{"compound": "As2BaCaSn", "space_group": "Cmc21", "method": "MACE-MPA-0 (machine-learned potential)", "unit cell volume [Å³]": 618.4, "number of atoms in the cell": 20}